{"compound": "Ca2Zn2Al", "space_group": "Immm", "method": "DFT-r2SCAN", "elastic constant C11 [GPa]": 120, "elastic constant C12 [GPa]": 32.3, "elastic constant C13 [GPa]": 12.6, "elastic constant C22 [GPa]": 79.6, "elastic constant C23 [GPa]": 29.1, "elastic constant C33 [GPa]": 89.0}
{"compound": "Al1 Ba1 N5 O3 Si4", "space_group": "No. 36", "method": "DFT-r2SCAN", "elastic constant C11 [GPa]": 325, "elastic constant C12 [GPa]": 60.5, "elastic constant C13 [GPa]": 93.2, "elastic constant C22 [GPa]": 223, "elastic constant C23 [GPa]": 106, "elastic constant C33 [GPa]": 293}
{"compound": "Ag1 Au1 Se1", "space_group": "No. 4", "method": "r2SCAN+rVV10", "elastic constant C11 [GPa]": 36.7, "elastic constant C12 [GPa]": 22.1, "elastic constant C13 [GPa]": 27.4, "elastic constant C22 [GPa]": 82.5, "elastic constant C23 [GPa]": 46.1, "elastic constant C33 [GPa]": 83.9}
{"compound": "BiNiSe", "space_group": "Pmn21", "method": "DFT-r2SCAN", "elastic constant C11 [GPa]": 131, "elastic constant C12 [GPa]": 60.1, "elastic constant C13 [GPa]": 45.5, "elastic constant C22 [GPa]": 133, "elastic constant C23 [GPa]": 59.8, "elastic constant C33 [GPa]": 142}
{"compound": "La3 O10 Re2", "space_group": "No. 12", "method": "DFT-r2SCAN", "elastic constant C44 [GPa]": 59.7, "elastic constant C55 [GPa]": 75.4, "elastic constant C66 [GPa]": 58.2, "elastic constant C15 [GPa]": -17.4, "elastic constant C25 [GPa]": 0.6, "elastic constant C35 [GPa]": 3.0}
{"compound": "Mg2 Mo1 N4 Zn1", "space_group": "No. 121", "method": "DFT-r2SCAN", "elastic constant C11 [GPa]": 193, "elastic constant C12 [GPa]": 112, "elastic constant C13 [GPa]": 114, "elastic constant C33 [GPa]": 202, "elastic constant C44 [GPa]": 83.1, "elastic constant C66 [GPa]": 89.3}
{"compound": "Ti6IrIn", "space_group": "Pm-3", "method": "DFT-r2SCAN", "elastic constant C11 [GPa]": 216, "elastic constant C12 [GPa]": 98.2, "elastic constant C44 [GPa]": 23.7}
{"compound": "Ag7 Al2 Sr3", "space_group": "No. 166", "method": "DFT-r2SCAN", "elastic constant C11 [GPa]": 63.7, "elastic constant C12 [GPa]": 61.0, "elastic constant C13 [GPa]": 47.2, "elastic constant C33 [GPa]": 94.2, "elastic constant C44 [GPa]": 21.4, "elastic constant C14 [GPa]": 6.2}
{"compound": "Cr1 Mn5 V4", "space_group": "No. 123", "method": "DFT-r2SCAN", "elastic constant C11 [GPa]": 185, "elastic constant C12 [GPa]": 47.9, "elastic constant C13 [GPa]": 43.2, "elastic constant C33 [GPa]": 189, "elastic constant C44 [GPa]": 84.2, "elastic constant C66 [GPa]": 81.1}
{"compound": "Sr2CoRuSi2", "space_group": "P-4m2", "method": "r2SCAN+rVV10", "elastic constant C11 [GPa]": 142, "elastic constant C12 [GPa]": 33.9, "elastic constant C13 [GPa]": 17.4, "elastic constant C33 [GPa]": 27.9, "elastic constant C44 [GPa]": 21.6, "elastic constant C66 [GPa]": 66.3}
{"compound": "Fe1 O4 V1", "space_group": "No. 2", "method": "r2SCAN+U+rVV10", "elastic constant C44 [GPa]": 42.4, "elastic constant C55 [GPa]": 53.9, "elastic constant C66 [GPa]": 56.5, "elastic constant C14 [GPa]": -8.7, "elastic constant C15 [GPa]": -16.6, "elastic constant C16 [GPa]": -19.3}
{"compound": "Al2 Pt3 Zr1", "space_group": "No. 194", "method": "DFT-r2SCAN", "elastic constant C11 [GPa]": 320, "elastic constant C12 [GPa]": 156, "elastic constant C13 [GPa]": 121, "elastic constant C33 [GPa]": 277, "elastic constant C44 [GPa]": 62.3}
{"compound": "Ag1 In1 S4 Zn2", "space_group": "No. 121", "method": "DFT-r2SCAN", "elastic constant C11 [GPa]": 86.5, "elastic constant C12 [GPa]": 58.7, "elastic constant C13 [GPa]": 60.6, "elastic constant C33 [GPa]": 92.0, "elastic constant C44 [GPa]": 32.2, "elastic constant C66 [GPa]": 33.9}
{"compound": "Y3GeS2", "space_group": "Immm", "method": "DFT-r2SCAN", "elastic constant C11 [GPa]": 157, "elastic constant C12 [GPa]": 26.1, "elastic constant C13 [GPa]": 68.7, "elastic constant C22 [GPa]": 211, "elastic constant C23 [GPa]": 25.2, "elastic constant C33 [GPa]": 153}
{"compound": "Cu3 Mo4 O12", "space_group": "No. 148", "method": "r2SCAN+U", "elastic constant C11 [GPa]": 341, "elastic constant C12 [GPa]": 148, "elastic constant C13 [GPa]": 170, "elastic constant C33 [GPa]": 338, "elastic constant C44 [GPa]": 127, "elastic constant C14 [GPa]": -37.3}
{"compound": "Ga1 Ho1 O3", "space_group": "No. 62", "method": "DFT-r2SCAN", "elastic constant C11 [GPa]": 331, "elastic constant C12 [GPa]": 158, "elastic constant C13 [GPa]": 148, "elastic constant C22 [GPa]": 301, "elastic constant C23 [GPa]": 142, "elastic constant C33 [GPa]": 330}
{"compound": "Hf1 Mo1 Rh1 Ta1", "space_group": "No. 216", "method": "DFT-r2SCAN", "elastic constant C11 [GPa]": 402, "elastic constant C12 [GPa]": 125, "elastic constant C44 [GPa]": 81.5}
{"compound": "Al1 Bi1 In2 Se6", "space_group": "No. 15", "method": "r2SCAN+rVV10", "elastic constant C44 [GPa]": 4.1, "elastic constant C55 [GPa]": 14.1, "elastic constant C66 [GPa]": 10.6, "elastic constant C15 [GPa]": -3.4, "elastic constant C25 [GPa]": -2.9, "elastic constant C35 [GPa]": -5.0}
{"compound": "CrMn4Ga", "space_group": "C2/m", "method": "DFT-r2SCAN", "elastic constant C44 [GPa]": 93.7, "elastic constant C55 [GPa]": 66.8, "elastic constant C66 [GPa]": 88.8, "elastic constant C15 [GPa]": -28.5, "elastic constant C25 [GPa]": 1.6, "elastic constant C35 [GPa]": 27.7}
{"compound": "Ir1 O6 Sr3 Zn1", "space_group": "No. 15", "method": "DFT-r2SCAN", "elastic constant C11 [GPa]": 189, "elastic constant C12 [GPa]": 65.3, "elastic constant C13 [GPa]": 95.8, "elastic constant C22 [GPa]": 198, "elastic constant C23 [GPa]": 76.4, "elastic constant C33 [GPa]": 200}
{"compound": "Ga2 P2 Sr1", "space_group": "No. 166", "method": "DFT-r2SCAN", "elastic constant C11 [GPa]": 140, "elastic constant C12 [GPa]": 28.2, "elastic constant C13 [GPa]": 33.8, "elastic constant C33 [GPa]": 128, "elastic constant C44 [GPa]": 51.1, "elastic constant C14 [GPa]": 20.2}
{"compound": "La1 Ni1 Zn4", "space_group": "No. 187", "method": "DFT-r2SCAN", "elastic constant C11 [GPa]": 135, "elastic constant C12 [GPa]": 67.1, "elastic constant C13 [GPa]": 67.0, "elastic constant C33 [GPa]": 162, "elastic constant C44 [GPa]": 50.6}
{"compound": "Al1 Ga2 Zr2", "space_group": "No. 12", "method": "DFT-r2SCAN", "elastic constant C44 [GPa]": 109, "elastic constant C55 [GPa]": 69.2, "elastic constant C66 [GPa]": 88.0, "elastic constant C15 [GPa]": -0.5, "elastic constant C25 [GPa]": -3.6, "elastic constant C35 [GPa]": 0.7}
{"compound": "Ag1 Cr1 Ge1 Se3", "space_group": "No. 63", "method": "DFT-r2SCAN", "elastic constant C44 [GPa]": 16.7, "elastic constant C55 [GPa]": 27.2, "elastic constant C66 [GPa]": 24.8}
{"compound": "MnAsS", "space_group": "Pmn21", "method": "DFT-r2SCAN", "elastic constant C44 [GPa]": 50.0, "elastic constant C55 [GPa]": 28.8, "elastic constant C66 [GPa]": 35.3}
{"compound": "Pt1 Sb1 Si1", "space_group": "No. 14", "method": "DFT-r2SCAN", "elastic constant C44 [GPa]": 69.4, "elastic constant C55 [GPa]": 70.5, "elastic constant C66 [GPa]": 93.8, "elastic constant C15 [GPa]": 13.9, "elastic constant C25 [GPa]": -18.0, "elastic constant C35 [GPa]": -31.2}
{"compound": "Ni2Cu2Zn", "space_group": "C2/m", "method": "DFT-r2SCAN", "elastic constant C11 [GPa]": 266, "elastic constant C12 [GPa]": 155, "elastic constant C13 [GPa]": 112, "elastic constant C22 [GPa]": 226, "elastic constant C23 [GPa]": 153, "elastic constant C33 [GPa]": 271}
{"compound": "Al1 B1 Ba1 F2 O3", "space_group": "No. 190", "method": "DFT-r2SCAN", "elastic constant C11 [GPa]": 165, "elastic constant C12 [GPa]": 78.7, "elastic constant C13 [GPa]": 41.4, "elastic constant C33 [GPa]": 98.2, "elastic constant C44 [GPa]": 42.4}
{"compound": "Ca3P3N7", "space_group": "P2/c", "method": "DFT-r2SCAN", "elastic constant C44 [GPa]": 25.1, "elastic constant C55 [GPa]": 107, "elastic constant C66 [GPa]": 50.6, "elastic constant C15 [GPa]": -35.2, "elastic constant C25 [GPa]": 15.9, "elastic constant C35 [GPa]": -52.1}
{"compound": "Ba2 Ca1 Rh1 Sr1", "space_group": "No. 123", "method": "DFT-r2SCAN", "elastic constant C11 [GPa]": 35.5, "elastic constant C12 [GPa]": 10.7, "elastic constant C13 [GPa]": 12.7, "elastic constant C33 [GPa]": 35.0, "elastic constant C44 [GPa]": 12.0, "elastic constant C66 [GPa]": 9.8}
{"compound": "Gd1 Re4 Si2", "space_group": "No. 58", "method": "DFT-r2SCAN", "elastic constant C44 [GPa]": 128, "elastic constant C55 [GPa]": 146, "elastic constant C66 [GPa]": 154}
{"compound": "Al1 K1 O8 Se2", "space_group": "No. 147", "method": "DFT-r2SCAN", "elastic constant C15 [GPa]": 1.5}